| Formula | Space group | System | Theory | Remark | Result |
|---|---|---|---|---|---|
| Fe2AsCl | P4mm | sheet, 2 layers | rev-vdW-DF2 | doubtful | electron work function 4.9 eV |
| CsCl-type HfRu | - | lattice fixed to that of LuRu | PBEsol | - | average DOS within approximately ±0.2 eV of the Fermi level 0.221 states/eV per atom; Fermi-surface average of vF 5.624 10⁵ m/s |
| triclinic Co₂Nb₄O₁₃ | P-1 | - | r²SCAN+U | - | theoretical band gap 1.7 eV |
| trigonal Mg₄Ti₄B₆O₅ | P-3m1 | - | PBE | - | calculated density 4.11 g/cm^3; energy above the lowest-energy combination of other phases 39 meV/atom; cohesive energy 6.08 eV per atom; electronic DOS g(EF) 0.11 per eV per atom |